Computed values

According to r²SCAN with HSE06 band edges, a Sm-on-Sc substitution in Ga1 O6 Sc3 (R$\bar{3}$) (at the chemical potential limit most favorable to the defect) has a formation energy with Fermi level in mid gap of 1.20 eV. At the r²SCAN with HSE06 band edges level, Mg vacancy in Sr3MgPtO6 (R-3c) (in the growth that favours it most) shows a formation energy with Fermi level in mid gap of -0.08 eV.